DFT results

r2SCAN+rVV10 with HSE06 band edges run on P3121 BeF2(10-11) on Fd-3m Ge(110) finished: E_v(BeF2) - E_v(Ge) = -7.51 eV, E_c(BeF2) - E_c(Ge) = 2.88 eV
r2SCAN+rVV10 with HSE06 band edges run on P63mc PbI2(0001) [4H polytype] on C2/c LaNbO4(22-1) finished: E_v(PbI2) - E_v(LaNbO4) = 1.34 eV
PBEsol run on BaLaAlS4 (P21/m) finished: unit cell dimension a = 6.595 Å, unit-cell parameter b = 6.578 Å, lattice parameter c = 8.462 Å
HSE06 + SOC run on BaTiGe2O7 (C2), holes finished: maximum PF/τ at 300 K = 11 ×10¹⁰ W/(m K² s), maximum PF/τ at 600 K = 23 ×10¹⁰ W/(m K² s), maximum PF/τ at 900 K = 26 ×10¹⁰ W/(m K² s)